Simulation summary

compound	space group	system	theory	remark	result
La₁₁Pd₄Ge₆	C2/m	-	r²SCAN	-	maximum ρλ over the transport axes 120 ×10⁻¹⁶ Ω m²
Pb₂ZrTiO₆	Cm	hole carriers	HSE06 + spin-orbit coupling	-	absolute Seebeck coefficient S(T = 900 K) at doping level N = 1e+18 cm⁻³ 630 uV/K; absolute Seebeck coefficient S(T = 900 K) at doping level N = 1e+19 cm⁻³ 433 uV/K; absolute Seebeck coefficient S(T = 900 K) at doping level N = 1e+20 cm⁻³ 252 uV/K; absolute Seebeck coefficient S(T = 900 K) at doping level N = 1e+21 cm⁻³ 129 uV/K
Y₃ScO₆	Ia3̄	Y(3d5/2) photoemission peak	HSE	-	core-level binding energy referenced to the VBM 152.71 eV
TlSnF7	P21/c	-	r²SCAN	-	C46 -15.2 GPa
Pt₅TlAs	P4/mmm	-	r²SCAN	-	volume 17 Å³ per atom
Sr₂Ca₂Bi₂S	I4/mmm	[001] axis strained uniaxially by -1.5%	GGA-PBEsol	-	lowest zone-centre optic mode frequency (negative when imaginary) 46.72 cm-1
Sr₂ScGaO₅	Ima2	-	r²SCAN	-	theoretical density 4.82 g cm⁻³; energy relative to competing phases -29 meV per atom; cohesive energy 5.82 eV/atom
WZn₂Ga	P4/mmm	-	r²SCAN	-	volume 14 Å³ per atom
CrSe₂	R3m	-	r2SCAN+rVV10	-	average phonon frequency of the Cr atoms 250 cm-1; average phonon frequency of the Se atoms 158 cm-1
Cmcm CrB(021) on top of P6₃/mmc WS₂(0001)	-	-	r2SCAN+rVV10 with HSE06 band edges	this method failed a lab check: a barrier's change between two metals on one substrate	n-type SBH 0.70 eV; p-type SBH 0.81 eV
Li₃PrSe₃	R3̄	-	r²SCAN	-	praseodymium 5d occupation number per atom 1.8; selenium 4p occupation number per atom 5.0; occupied Se 4p band center relative to the valence band maximum -1.39 eV
NiPtIn₄	P4/mmm	-	r²SCAN	-	reflection dip wavelength λ_dip 540 nm; reflectivity at the bottom of the spectral dip 49 %
K₆RhF₁₂	P1̄	-	HSE	-	calculated energy band gap 2.4 eV
Y₃Pd₃Al	Cmcm	-	r²SCAN	-	CIE L* 81; a* coordinate in CIELAB color space -2; CIE 1976 b* coordinate 18; CIELAB chroma C* 19
GaN	-	Cd_Ga–O_N	HSE	shallow levels aren't counted	q (only stable state) 0 e
Ca₅Au₄Bi	P4/mmm	-	r²SCAN	-	maximum ρλ over the transport axes 28.9 ×10⁻¹⁶ Ω m²
C₁₄H₁₃N₃OS	P1̄	-	r2SCAN+rVV10	-	C11 20.5 GPa; C12 12.6 GPa; C13 8.5 GPa; C22 18.1 GPa; C23 8.5 GPa; C33 23.8 GPa
Sr₂Au₄Sn₃Ge	P4̄m2	-	r²SCAN	-	NN Au–Sn separation 2.68 angstrom; NN Au–Ge separation 2.73 angstrom; NN Sr–Sn separation 3.56 angstrom
melt-quenched amorphous O₆₆.₆₇Ge₃₃.₃₃	-	W_Ge, arithmetic mean over sites	r²SCAN	the same calculation in HSE06 failed its lab check; a learned potential made the glass	(+2/+1) charge transition level above the VBM 2.06 eV; (+1/0) charge transition level above the VBM 2.24 eV; (0/-1) charge transition level above the VBM 4.13 eV
Rb₂MgSe₂	Ibam	-	HSE	-	calculated energy band gap 3.2 eV
BaSrZn₂O₂Se₂	P3m1	-	r²SCAN	signs depend on the cell's orientation	r33^ion -2.06 pm/V; r22^ion 0.38 pm/V; r13^ion -0.22 pm/V; r51^ion -0.21 pm/V
CeBr₂Cl	P2₁/m	-	r2SCAN+U	-	volume 30 Å³ per atom
Ba₃Sc₂HfO₉	P3̄m1	-	HSE	-	calculated band gap in one spin channel 5.97 eV
Ca₃LaZn₈	P3	V_Ca (q = 0) (next to 1 Ca, 3 La and 12 Zn), 36-atom supercell, elemental reference states	PET-OMat-S (machine-learned potential)	-	energy of formation 0.8 eV